Formula	Space group	Case	Method	Formation energy in the +1 charge state with the Fermi level at the valence band maximum [eV]
As1 Ir1 Sb1	P2_1/c	substitutional Te impurity at the As site, defect formation energy minimized over growth conditions	r2SCAN with HSE06 band edges	0.09